| Formula | Space group | Method | Result |
|---|---|---|---|
| cubic Co₃RhAl₄ | Im3̄m | MS-B86bl | conventional cell volume 191.2 Å³; number of atoms in the cell 16; volume per atom 11.95 Å³ |
| MgB2O4 | Pccn | r2SCAN | conventional cell volume (56 atoms) 506.8 Å³; volume per atom 9.050 Å³ |
| cubic PuRh₃ | Pm3̄m | PBEsol | conventional cell volume 60.93 Å³; number of atoms in the cell 4 |
| rhombohedral Rb₃ScAl₂Sb₃H₃ | R3 | HSE06 | conventional cell volume (hexagonal axes, 36 atoms) 1029 Å³ |
| monoclinic Be₂Hg₄TeSe₅ | Cm | r2SCAN | conventional cell volume (24 atoms) 613.1 Å³ |
| trigonal Cd₂ZnS₂Te | P3m1 | r2SCAN+D3(BJ) | conventional cell volume 155.7 Å³; number of atoms in the cell 6 |
| L12 TiAl₃ | - | r2SCAN | conventional cell volume (Z = 1) 61.92 Å³; volume per atom 15.48 Å³ |
| monoclinic Ba₂BS₆ | P2₁/c | r2SCAN+rVV10 | conventional cell volume 1808 Å³; number of atoms in the cell 72 |
| monoclinic SnGeSiSe₆ | P2 | SevenNet-0 (machine-learned potential) | conventional cell volume (Z = 1) 338.7 Å³; volume per atom 37.63 Å³ |
| orthorhombic B₂NP | Pmc2₁ | PBEsol | conventional cell volume (8 atoms) 68.64 Å³ |
| cubic double perovskite Sr₂MnMoO₆ | - | r2SCAN | conventional cell volume 498.1 Å³; number of atoms in the cell 40 |
| Cs2IF | P4/nmm | r2SCAN+rVV10 | conventional cell volume 324.4 Å³; number of formula units Z 2 |
| monoclinic K₃Sr₁₆Sm₅SbAsS₂₂ | Cm | r2SCAN+rVV10 | conventional cell volume (96 atoms) 2616 Å³; volume per atom 27.25 Å³ |
| trigonal CdMg₂N₂ | P3̄m1 | MS2 | conventional cell volume 62.97 Å³; number of formula units Z 1 |
| hexagonal GaB₂ | P6/mmm | r2SCAN-L | conventional cell volume 28.37 Å³; number of atoms in the cell 3 |
| orthorhombic Sr₁₈NiTi₈O₃₆ | Fmmm | r2SCAN | conventional cell volume 3389 Å³; number of formula units Z 4 |